According to PBEsol+DMFT, Nb2Pt (space group C2/m) has a maximum long-time d-shell magnetic moment in the paramagnetic phase of 0.093 μB, an instantaneous d-shell moment (maximum over sites) of 1.731 μB and a ratio of the quasiparticle effective mass to the band mass of 1.093.
At the DFT-PBEsol level, jeppeite (K<sub>2</sub>Ti<sub>6</sub>O<sub>13</sub>) shows a calculated lowest direct bandgap of 3.01 eV. As measured, it has a band gap of 3.5 eV (powder).
At the rev-vdW-DF2 level, MgCuIn<sub>4</sub> (space group I4/mcm) shows a density of electronic states g(E) within roughly 0.4 eV on either side of the Fermi level of 0.317 states/eV per atom.
At the DFT (r2SCAN) level, a (210)-oriented surface of cattierite (CoS<sub>2</sub>) (S-terminated, with S and Co beneath and, on the other side, Co-terminated, with S beneath) shows a mean specific surface energy of 0.90 J/m² and an average isotropic surface stress (positive = tensile) of 1.1 N/m.
At the DFT (r2SCAN) level, Mg<sub>2</sub>Pd<sub>5</sub>InSi<sub>2</sub> (space group P4/mbm) shows a hyperbolic spectral bandwidth Δ(ħω) of 0.00 eV and a mean imaginary part of the interband dielectric function from 800 to 2500 nm of 41.
According to r2SCAN+rVV10, Cs2SrCaSb2 (space group P-4m2) has an energy above the ground-state hull of 10 meV per atom, a cohesive energy (E<sub>coh</sub>) of 2.89 eV/atom, a volumetric mass density of 3.93 g/cm^3 and a spin-orbit-corrected formation energy per atom of -1.008 eV/atom.
According to HISS, TiRuCoGa (space group F-43m) has a frequency of the lowest Γ-point optical mode (negative values denote imaginary frequencies) of 239.0 cm⁻¹.
According to r2SCAN shifted to the HSE06 gap, K<sub>3</sub>PaNb<sub>2</sub>O<sub>9</sub> (space group P-3m1) has an E<sub>onset</sub> (direct absorption, α = 1/μm) of 3.88 eV, a calculated energy difference ΔE (absorption onset minus band gap) of 0.22 eV, an E<sub>onset</sub> (direct absorption, α = 10/μm) of 4.68 eV, an optical absorption coefficient for vertical transitions at a wavelength of 589 nm of 0.00 per μm and a photovoltaic efficiency limit of a 0.5 μm film from direct optical transitions of 0.1 %.
According to r2SCAN+rVV10, Ca<sub>2</sub>LaN<sub>2</sub> (space group R-3m) (remark: metallic, and in good metals electrons carry most of the heat) has a B/G of 2.89, a longitudinal wave velocity of 4.44 km s⁻¹, a transverse acoustic velocity of 2.16 km s⁻¹, an average speed of sound of 2.43 km s⁻¹, a θ<sub>D</sub> of 258 K and a minimum lattice thermal conductivity of 0.62 W/m-K.
At the DFT (r2SCAN) level, Sc2NbRh5 (space group Pbam) shows a worst-axis ρ<sub>0λ</sub> of 23.0 ×10⁻¹⁶ Ω m².
According to r2SCANh, zinc-blende CuCl has an optical dielectric constant of 3.93. In experiments on CuCl (F-43m), the electronic permittivity is 3.57 (zincblende).
According to DFT (r2SCAN), Y<sub>5</sub>NS<sub>4</sub> (space group I4/mmm) has a number of electrons in occupied 4d states per Y atom of 1.9, an occupied Y 4d band centre relative to E<sub>F</sub> of -3.56 eV, a number of electrons in occupied 2p states per N atom of 4.1, an occupied N 2p band centre relative to E<sub>F</sub> of -3.66 eV, a number of electrons in occupied 3p states per S atom of 4.6 and an occupied S 3p band centre relative to E<sub>F</sub> of -5.48 eV.